formula	space group	case	theory	remark	result	observed
K5FrF6	C2/m	-	DFT-r2SCAN	-	E_hull 28 meV per atom; density ρ 3.58 g/cm3; ΔHf (incl. SOC) -2.874 eV/atom	-
Sr3B2S6	C2/c	Sr_i defect	r2SCAN with HSE06 band edges	further charges may be stable	no. of unpaired electrons for defect charge +2 0.00; no. of unpaired electrons for defect charge +1 1	-
TlIBr	I4/mmm	-	r2SCAN with spin–orbit coupling	-	magnitude of the valence-band spin splitting 0.00 meV; linear-in-k valence-band spin-splitting parameter 0.00 eV Å; conduction-band spin splitting 0.00 meV; conduction-band spin-splitting coefficient α 0.00 eV Å	-
PdMgTb(11-21)	P-62m	-	DFT-r2SCAN	-	γ_surf 1.1 J/m2	-
stishovite (SiO2)	P42/mnm	-	r2SCAN shifted to the HSE06 gap	-	refractive index in the long-wavelength limit 1.76; high-frequency dielectric constant 3.09; real refractive index (589 nm) 1.77; Δn(λ → ∞) 0.050; Δn(589 nm) 0.051; Abbe number 110	refractive index 1.8 (stishovite), size of the birefringence 0.027 (stishovite, at 589 nm, uniaxial positive); SiO2 (phase not stated): electronic permittivity 2.3 (square of refractive index)
MgBi2S4	C2/m	-	DFT-r2SCAN	-	centroid of the Bi-projected phonon DOS 78 1/cm; centroid of the Mg-projected phonon DOS 209 1/cm; centroid of the S-projected phonon DOS 213 1/cm	-
HfSe5	Cmcm	-	vdW-DF3-opt2	-	magnetization M 0.0 μ_B/atom	-
Ac3YRb4S8	R-3m	-	r2SCAN+rVV10	-	enthalpy of formation -2.2 eV/atom	-
MgCoSi3	Cmmm	-	DFT-r2SCAN	-	C_abs/V of a small sphere in water (400–700 nm) 15 μm²/μm³; C_abs/V of a small sphere in water (700–1350 nm) 6.2 μm²/μm³	-
amorphous B0.6Si0.4O1.03N0.44 on 4H-SiC	-	-	r2SCAN with hybrid band edges	a learned potential made the glass	valence-edge offset (barrier for holes) 1.017 eV	-
BeTe	F-43m	-	r2SCANh	-	calculated smallest direct gap 4.57 eV	smallest direct gap 4.1 eV (298 K)
Ag2Nb	Immm	-	revTPSS	doubtful	mean carrier speed at the Fermi energy 3.336 10⁵ m/s	-
Zr4CoNiBi2	Pm	-	DFT-r2SCAN	-	Co-site Vzz -4.84 ×10²¹ V/m²; electric field gradient asymmetry η at the cobalt nucleus 0.06; unsigned quadrupole coupling constant (QCC) of Co 49.2 MHz; highest Co NQR frequency 10.5 MHz; Ni-site Vzz -4.41 ×10²¹ V/m²; electric field gradient asymmetry η at the nickel nucleus 0.10	-
Ba2Ag4InGa3	P-4m2	-	DFT-r2SCAN	-	real dielectric function ε1(633 nm) -11; Im(ε) at 633 nm 15	-
Sr4BiAt5	C2/m	-	r2SCAN+rVV10	-	Bi-site Vzz 3.94 ×10²¹ V/m²; electric field gradient asymmetry η at the bismuth nucleus 0.81; unsigned quadrupole coupling constant (QCC) of Bi 40.2 MHz; highest Bi NQR frequency 6.34 MHz	-
Mg2AgZn	Pmmm	-	DFT-r2SCAN	-	spectral width of the hyperbolic regime 0.00 eV; interband ε2 averaged over 800–2500 nm 44	-